r²SCAN predicts that cubic Mg$_{3}$SnN (space group Pm$\bar{3}$m) has a total spin moment of 0.00 μB/formula unit. HSE06 gives tetragonal Be$_{8}$Sn$_{7}$GeAs$_{16}$ (space group I$\bar{4}$) a total spin moment of 0.00 μB/formula unit. r²SCAN gives Ca3GaN (space group Pm-3m) a total spin moment of 0.00 μB/formula unit. r²SCAN gives hexagonal Lu$_{2}$Ru$_{3}$Zn (space group P6$_{3}$/mmc) a total spin moment of 1.93 μB/formula unit. r²SCAN gives orthorhombic Cr$_{2}$MnCo (space group Pmmm) a total spin moment of 4.1 μB/formula unit. r²SCAN predicts that cubic GaSi$_{23}$ (space group Pm$\bar{3}$n) has a total spin moment of 0.00 μB/formula unit. PBE0 predicts that rhombohedral LiMgF$_{3}$ (space group R3c) has a total spin moment of 0.00 μB/formula unit. r2SCAN+rVV10 predicts that monoclinic K$_{8}$Sr$_{4}$Hg$_{4}$BiSb$_{3}$As$_{4}$ (space group Pm) has a total spin moment of 0.00 μB/formula unit. r2SCAN+D4 gives trigonal CdTe$_{3}$ (space group P$\bar{3}$m1) (remark: the magnetic order is undecided) a total spin moment of 0.00 μB/formula unit. GGA-PBEsol gives tetragonal MnPd$_{8}$ (space group I4/mmm) a total spin moment of 5.19 μB/formula unit. r²SCAN predicts that trigonal Ni$_{11}$Fe$_{4}$S$_{16}$ (space group P3m1) has a total spin moment of 11.86 μB/formula unit. GGA-PBE predicts that trigonal Eu$_{3}$STe$_{2}$ (space group P$\bar{3}$m1) (remark: another spin order may be lower) has a total spin moment of 20.98 μB/formula unit. HSE06 gives orthorhombic Li$_{3}$MgZn$_{2}$Sb$_{3}$ (space group Imm2) a total spin moment of 0.00 μB/formula unit. r2SCAN+rVV10 gives NaI7O18 (space group P3) a total spin moment of 0.00 μB/formula unit. r2SCAN+U predicts that Li2NiFe2O5 (space group Cmcm) has a total spin moment of 0.00 μB/formula unit. PBE0 gives monoclinic SrCa$_{3}$Ti$_{8}$F$_{40}$ (space group Cm) a total spin moment of 0.00 μB/formula unit. r2SCAN+rVV10 predicts that CuCrP2S6 (space group P21/c) (remark: the magnetic order is undecided) has a total spin moment of 0.00 μB/formula unit. PBEsol+SOC gives RbCrS2 (space group R3m) (remark: another spin order may be lower) a total spin moment of 3.00 μB/formula unit. r²SCAN gives rhombohedral BaZnOTe (space group R3m) a total spin moment of 0.00 μB/formula unit. r²SCAN predicts that rhombohedral Nb$_{2}$VC$_{2}$ (space group R3m) has a total spin moment of 0.00 μB/formula unit. LAK gives orthorhombic HfVO$_{4}$ (space group Pmc2$_{1}$) (remark: another spin order may be lower) a total spin moment of 1.00 μB/formula unit. r²SCAN gives monoclinic CoCd$_{3}$O$_{4}$ (space group Pm) a total spin moment of 0.00 μB/formula unit. r2SCAN+rVV10 gives triclinic ScPtGe$_{2}$As$_{5}$ (space group P$\bar{1}$) a total spin moment of 0.00 μB/formula unit. r2SCAN+rVV10 predicts that tetragonal Tl$_{6}$SI$_{4}$ (space group P4/mnc) has a total spin moment of 0.00 μB/formula unit. r2SCAN+U gives monoclinic NiCo$_{2}$(AsO$_{4}$)$_{2}$ (space group C2/m) a total spin moment of 0.00 μB/formula unit. r²SCAN predicts that monoclinic LaTiNbO$_{6}$ (space group Pc) has a total spin moment of 0.00 μB/formula unit. GGA-PBEsol gives tetragonal Ba$_{3}$EuTi$_{4}$O$_{10}$ (space group I4/mmm) (remark: another spin order may be lower) a total spin moment of 6.38 μB/formula unit. MS2 gives CoNi2Fe (space group I-4m2) (remark: another spin order may be lower) a total spin moment of 5.82 μB/formula unit. r2SCAN+rVV10 predicts that MnTiTe2 (space group P21/c) has a total spin moment of 0.00 μB/formula unit. PBEsol+SOC gives trigonal LaIrCoO$_{6}$ (space group P312) (remark: doubtful; other calculations of this phase find no net moment) a total spin moment of 1.84 μB/formula unit. GGA-PBEsol predicts that tetragonal Mn$_{2}$ZnAl (space group P4/mmm) (remark: other calculations of this phase find no net moment) has a total spin moment of 4.99 μB/formula unit. GGA-PBEsol predicts that Hf5Fe4Al (space group P4/mmm) (remark: another spin order may be lower) has a total spin moment of 0.96 μB/formula unit.